Computed values

AgMnO₃ in P4/mbm by r2SCAN+U -> convex hull distance ΔE_hull 142 meV atom⁻¹, DOS at the Fermi level 0.28 per eV per atom, γ_band 3.30 mJ/(mol K²), crystal density 6.81 g/cm3
Ni₅PdCu₆ in Immm by r2SCAN -> convex hull distance ΔE_hull 95 meV atom⁻¹, E_coh 4.17 eV atom⁻¹, DOS at the Fermi level 0.76 per eV per atom, γ_band 21.6 mJ/(mol K²), crystal density 9.54 g/cm3
SrCaAgGa in F-43m by r2SCAN -> convex hull distance ΔE_hull 92 meV atom⁻¹, E_coh 2.72 eV atom⁻¹, DOS at the Fermi level 0.69 per eV per atom, γ_band 6.56 mJ/(mol K²), crystal density 4.68 g/cm3
TaNbPd₂B₂ in Amm2 by r2SCAN -> convex hull distance ΔE_hull 10 meV atom⁻¹, E_coh 6.49 eV atom⁻¹, DOS at the Fermi level 0.40 per eV per atom, γ_band 5.64 mJ/(mol K²), crystal density 11.32 g/cm3, formation energy E_f calculated with spin–orbit coupling (SOC) -0.659 eV atom⁻¹
Fe₃Sb(PO₄)₆ in R3 by r2SCAN+U -> convex hull distance ΔE_hull 121 meV atom⁻¹, DOS at the Fermi level 0.22 per eV per atom, γ_band 17.7 mJ/(mol K²), crystal density 3.17 g/cm3, formation energy E_f calculated with spin–orbit coupling (SOC) -1.960 eV atom⁻¹
Ho₅Os₄Ge₁₀ in P4/mbm by r2SCAN (remark: 4f levels left out) -> convex hull distance ΔE_hull 0.0 meV atom⁻¹, DOS at the Fermi level 0.51 per eV per atom, γ_band 22.8 mJ/(mol K²), crystal density 10.61 g/cm3, formation energy E_f calculated with spin–orbit coupling (SOC) -0.604 eV atom⁻¹
SrMn₂PN₂ in P2₁ by r2SCAN -> convex hull distance ΔE_hull 269 meV atom⁻¹, E_coh 4.18 eV atom⁻¹, DOS at the Fermi level 0.18 per eV per atom, γ_band 2.58 mJ/(mol K²), crystal density 4.01 g/cm3
Ba₂ScInO₆ in Fm-3m by r2SCAN -> convex hull distance ΔE_hull 118 meV atom⁻¹, E_coh 5.28 eV atom⁻¹, DOS at the Fermi level 0.60 per eV per atom, γ_band 14.2 mJ/(mol K²), crystal density 5.92 g/cm3
AgCu3Mn4O12 in Im-3 by r2SCAN+U -> convex hull distance ΔE_hull 62 meV atom⁻¹, DOS at the Fermi level 0.46 per eV per atom, γ_band 21.4 mJ/(mol K²), crystal density 6.30 g/cm3
AgInSe₂ in P3m1 by r2SCAN+rVV10 -> convex hull distance ΔE_hull 94 meV atom⁻¹, E_coh 3.21 eV atom⁻¹, DOS at the Fermi level 0.18 per eV per atom, γ_band 1.72 mJ/(mol K²), crystal density 5.67 g/cm3; vs experiment: AgInSe2 (I-42d): cohesive energy = 3.122 eV per atom (mass spectrometry); AgInSe2 (chalcopyrite, I-42d): density = 5.81 g/cm³ (X-ray)
Pd₈InSb₂ in Cm by r2SCAN -> convex hull distance ΔE_hull 47 meV atom⁻¹, E_coh 4.10 eV atom⁻¹, DOS at the Fermi level 0.38 per eV per atom, γ_band 9.8 mJ/(mol K²), crystal density 10.76 g/cm3, formation energy E_f calculated with spin–orbit coupling (SOC) -0.427 eV atom⁻¹
LaCu₂Ge₂ in I4/mmm by r2SCAN -> convex hull distance ΔE_hull 0.0 meV atom⁻¹, E_coh 4.50 eV atom⁻¹, DOS at the Fermi level 0.29 per eV per atom, γ_band 3.40 mJ/(mol K²), crystal density 7.55 g/cm3
BaPd₄Sn₁₂ in Im-3 by r2SCAN -> convex hull distance ΔE_hull 30 meV atom⁻¹, E_coh 3.73 eV atom⁻¹, DOS at the Fermi level 0.42 per eV per atom, γ_band 16.8 mJ/(mol K²), crystal density 7.67 g/cm3, formation energy E_f calculated with spin–orbit coupling (SOC) -0.346 eV atom⁻¹
Sc₁₂Co₆Bi in Im-3 by r2SCAN -> convex hull distance ΔE_hull 38 meV atom⁻¹, E_coh 4.42 eV atom⁻¹, DOS at the Fermi level 0.38 per eV per atom, γ_band 17.3 mJ/(mol K²), crystal density 5.01 g/cm3, formation energy E_f calculated with spin–orbit coupling (SOC) -0.255 eV atom⁻¹
La2Co3Si in R-3m by r2SCAN -> convex hull distance ΔE_hull 223 meV atom⁻¹, E_coh 4.57 eV atom⁻¹, DOS at the Fermi level 0.56 per eV per atom, γ_band 7.86 mJ/(mol K²), crystal density 8.06 g/cm3
ZrFeAl in Amm2 by r2SCAN -> convex hull distance ΔE_hull 9 meV atom⁻¹, E_coh 5.05 eV atom⁻¹, DOS at the Fermi level 0.64 per eV per atom, γ_band 4.53 mJ/(mol K²), crystal density 5.96 g/cm3
Ba₂In₃Ga₄Ge in P-4m2 by r2SCAN -> convex hull distance ΔE_hull 55 meV atom⁻¹, E_coh 3.10 eV atom⁻¹, DOS at the Fermi level 0.27 per eV per atom, γ_band 6.5 mJ/(mol K²), crystal density 6.30 g/cm3
Pd₆GaSb₂ in P-62m by r2SCAN -> convex hull distance ΔE_hull 0.0 meV atom⁻¹, E_coh 4.15 eV atom⁻¹, DOS at the Fermi level 0.17 per eV per atom, γ_band 3.60 mJ/(mol K²), crystal density 10.65 g/cm3, formation energy E_f calculated with spin–orbit coupling (SOC) -0.528 eV atom⁻¹
Ir4Sn3Ge in Pm by r2SCAN -> convex hull distance ΔE_hull 45 meV atom⁻¹, E_coh 5.51 eV atom⁻¹, DOS at the Fermi level 0.36 per eV per atom, γ_band 6.72 mJ/(mol K²), crystal density 13.46 g/cm3, formation energy E_f calculated with spin–orbit coupling (SOC) -0.214 eV atom⁻¹
YCoRuSi₂ in I-4m2 by r2SCAN -> convex hull distance ΔE_hull 5 meV atom⁻¹, E_coh 5.76 eV atom⁻¹, DOS at the Fermi level 0.37 per eV per atom, γ_band 4.35 mJ/(mol K²), crystal density 6.52 g/cm3
Co3InSn2 in P6/mmm by r2SCAN -> convex hull distance ΔE_hull 34 meV atom⁻¹, E_coh 3.82 eV atom⁻¹, DOS at the Fermi level 0.31 per eV per atom, γ_band 4.38 mJ/(mol K²), crystal density 8.53 g/cm3, formation energy E_f calculated with spin–orbit coupling (SOC) 0.031 eV atom⁻¹
SrLaMgIn in F-43m by r2SCAN -> convex hull distance ΔE_hull 55 meV atom⁻¹, E_coh 2.82 eV atom⁻¹, DOS at the Fermi level 0.55 per eV per atom, γ_band 5.20 mJ/(mol K²), crystal density 4.66 g/cm3
ScMn₃Ge₂ in P6₃/mmc by r2SCAN -> convex hull distance ΔE_hull 66 meV atom⁻¹, E_coh 3.95 eV atom⁻¹, DOS at the Fermi level 0.58 per eV per atom, γ_band 8.22 mJ/(mol K²), crystal density 6.00 g/cm3
Y₅Cu₄Ga in P4/mmm by r2SCAN -> convex hull distance ΔE_hull 39 meV atom⁻¹, E_coh 4.21 eV atom⁻¹, DOS at the Fermi level 0.60 per eV per atom, γ_band 14.2 mJ/(mol K²), crystal density 6.02 g/cm3
Ba₃InPu₂O₉ in P-3m1 by r2SCAN -> convex hull distance ΔE_hull 25 meV atom⁻¹, E_coh 5.70 eV atom⁻¹, DOS at the Fermi level 0.26 per eV per atom, γ_band 9.0 mJ/(mol K²), crystal density 7.98 g/cm3, formation energy E_f calculated with spin–orbit coupling (SOC) -3.039 eV atom⁻¹
Sc₃ZrSn₂ in Cmmm by r2SCAN -> convex hull distance ΔE_hull 97 meV atom⁻¹, E_coh 4.61 eV atom⁻¹, DOS at the Fermi level 0.57 per eV per atom, γ_band 7.98 mJ/(mol K²), crystal density 5.60 g/cm3, formation energy E_f calculated with spin–orbit coupling (SOC) -0.562 eV atom⁻¹
Gd2NiRu3 in R-3m by r2SCAN -> convex hull distance ΔE_hull 0.0 meV atom⁻¹, E_coh 5.56 eV atom⁻¹, DOS at the Fermi level 0.74 per eV per atom, γ_band 10.38 mJ/(mol K²), crystal density 10.89 g/cm3
CaY₃Zn₂ in P4/mmm by r2SCAN -> convex hull distance ΔE_hull 51 meV atom⁻¹, E_coh 3.11 eV atom⁻¹, DOS at the Fermi level 0.96 per eV per atom, γ_band 13.50 mJ/(mol K²), crystal density 4.40 g/cm3
Ba12MgAu5 in Immm by r2SCAN -> convex hull distance ΔE_hull 28 meV atom⁻¹, E_coh 2.86 eV atom⁻¹, DOS at the Fermi level 0.82 per eV per atom, γ_band 34.9 mJ/(mol K²), crystal density 5.64 g/cm3, formation energy E_f calculated with spin–orbit coupling (SOC) -0.455 eV atom⁻¹
Hf₃TiTe₈ in R-3m by r2SCAN+rVV10 -> convex hull distance ΔE_hull 21 meV atom⁻¹, E_coh 4.67 eV atom⁻¹, DOS at the Fermi level 0.24 per eV per atom, γ_band 6.8 mJ/(mol K²), crystal density 7.19 g/cm3, formation energy E_f calculated with spin–orbit coupling (SOC) -0.919 eV atom⁻¹
CaScGa₂ in P4/mmm by r2SCAN -> convex hull distance ΔE_hull 52 meV atom⁻¹, E_coh 3.50 eV atom⁻¹, DOS at the Fermi level 0.48 per eV per atom, γ_band 4.52 mJ/(mol K²), crystal density 4.39 g/cm3
Rh₆PdPt₅ in Immm by r2SCAN -> convex hull distance ΔE_hull 29 meV atom⁻¹, E_coh 5.43 eV atom⁻¹, DOS at the Fermi level 1.64 per eV per atom, γ_band 46.3 mJ/(mol K²), crystal density 16.25 g/cm3, formation energy E_f calculated with spin–orbit coupling (SOC) -0.011 eV atom⁻¹